Computed values

## BaTiS3 (Cmc2_1)
r2SCANh results
total magnetic moment per formula unit: 0.00 μ_B

## Ir6Pt2B8I (C2/m)
DFT (r2SCAN) results
magnetic moment: 0.00 μB/formula unit

## Ir4Mn3Al (Im-3m)
DFT (PBEsol) results
remark: another spin order may be lower
net magnetic moment: 11.89 μB/formula unit

## BeZnAsI (P2_1/m)
r2SCAN+rVV10 results
magnetic moment per formula unit: 0.00 μB

## CdBe4Te5 (R3m)
r2SCAN+rVV10 results
magnetic moment: 0.00 μB per formula unit

## ScCo3As2 (C2/m)
DFT (r2SCAN) results
total spin moment: 0.22 μB per formula unit

## Rh3CoO6 (Amm2)
DFT (r2SCAN) results
remark: another spin order may be lower
net magnetic moment: 2.67 μB per formula unit

## Na2MnF4 (Pbam)
DFT (r2SCAN) results
remark: the magnetic order is undecided
total magnetic moment per formula unit: 0.00 μ_B

## LaTi2Al20 (Fd-3m)
rVV10 results
magnetic moment: 0.00 μB per formula unit

## NbMoIr2Co4 (Cmmm)
DFT (PBEsol) results
net moment per formula unit: 0.49 μB

## Fe2ZnAl5 (Pnnm)
DFT (r2SCAN) results
magnetic moment per formula unit: 2.98 μB

## MoO(PO4) (Cc)
r2SCAN+U results
total spin moment: 0.00 μB per formula unit

## ScAl3O6 (Pbcn)
DFT (r2SCAN) results
magnetic moment: 0.00 μB per formula unit

## Na3Tl4Pb (I-42d)
DFT (r2SCAN) results
total spin moment per formula unit: 0.00 μB

## BaPd2Ga2 (I4/mmm)
DFT (PBEsol) results
total magnetic moment: 0.00 μB per formula unit

## Ti5Ge3 (P63/mcm)
DFT (r2SCAN) results
magnetic moment per formula unit: 0.00 μB

## Ni7Cu2 (P-31m)
DFT (r2SCAN) results
total magnetic moment: 4.46 μB per formula unit

## La2Mn3Cu9P7 (P-6)
DFT (r2SCAN) results
total spin moment: 4.8 μB/formula unit

## Al3BS6 (P21)
DFT (r2SCAN) results
magnetic moment: 0.00 μB/formula unit

## Sc8Sn4O11F10 (P1)
r2SCAN+rVV10 results
total spin moment: 0.00 μB per formula unit

## Th4N5 (R-3m)
DFT (r2SCAN) results
net magnetic moment: 0.00 μB per formula unit

## Hf2Re3Fe (P6_3/mmc)
DFT (r2SCAN) results
magnetic moment: 0.00 μB/formula unit

## NaFeZr2F11 (C2/m)
r2SCAN+U results
net moment per formula unit: 0.00 μB

## Sc8MgHf2 (C2/m)
DFT (r2SCAN) results
magnetic moment: 0.00 μB per formula unit

## Th2Co15Cu2 (R-3m)
DFT (PBE) results
total magnetic moment: 20.35 μB per formula unit

## Al2(BO3)F3 (R32)
DFT (r2SCAN) results
magnetic moment per formula unit: 0.00 μB

## CoAlO3 (C2/m)
r2SCAN+U results
magnetic moment: 0.00 μB per formula unit

## Li2ScInBr6 (Cmc2_1)
r2SCAN+rVV10 results
total magnetic moment: 0.00 μB/formula unit

## Mn3FeB4 (Pm)
hybrid DFT (HSE06) results
magnetic moment: 11.41 μB per formula unit

## KSmS2 (R-3m)
PBEsol+SOC results
remark: other calculations of this phase find no net moment
total magnetic moment per formula unit: 4.96 μ_B

## Ti2TcIn (Fm-3m)
DFT (r2SCAN) results
magnetic moment: 0.00 μB per formula unit

## Hf6Ga2CN (Fm-3m)
DFT (r2SCAN) results
total spin moment: 0.00 μB per formula unit